- CuCsH2 (space group C2/c), temperature: 600, bands: hse06, doping: 21: Boltzmann transport at a constant relaxation time (r²SCAN's bands fitted to HSE06's, with spin-orbit coupling) thermopower at 600 K for electron doping of 10²¹ cm⁻³ within the constant scattering time approximation -54 μV K⁻¹, electron transport effective mass at 600 K and a carrier density of 10²¹ cm⁻³ 0.57 m₀, n-type Fermi surface complexity factor N_v*K* (10²¹ cm⁻³, 600 K) 2.1, power factor S²σ at optimal electron doping at 600 K for a relaxation time of 10 fs 14.5 μW/(cm K²), maximum n-type power factor along the best axis at 600 K (τ = 10 fs) 18.7 μW/(cm K²), thermoelectric power factor (PF) anisotropy ratio, best/worst axis, with electron doping optimized for the best axis (T = 600 K) 1.7